Simulation summary

Calculations on orthorhombic Ca₅MgGe₂O₂ (space group Imm2, #44) with LDA yield a volume of the conventional unit cell (Z = 2) of 382.9 Å³.